DFT results

| crystal | symmetry | method | result |
|---|---|---|---|
| Cd3Sb2S4Te2 | R-3m, no. 166 | r²SCAN+rVV10 | lowest optical phonon at the zone centre (negative if imaginary) 24.25 cm⁻¹ |
| CdSnAsP | Cc, no. 9 | hybrid DFT (HSE06) | computed least direct gap 0.73 eV; computed band gap with spin-orbit coupling 0.69 eV; computed least direct gap with spin-orbit coupling 0.69 eV |